{"formula": "triclinic FeCo3Pd", "sg": "P-1", "case": "under uniaxial strain of +1.5% in the [010] direction", "xc": "MS-B86bl", "net magnetic moment μ [μB/atom]": 1.71}
{"formula": "tetragonal NpBr4", "sg": "I41/amd", "case": "under biaxial strain of +0.75% in the (100) plane", "xc": "PBEsol", "net magnetic moment μ [μB/atom]": 0.60}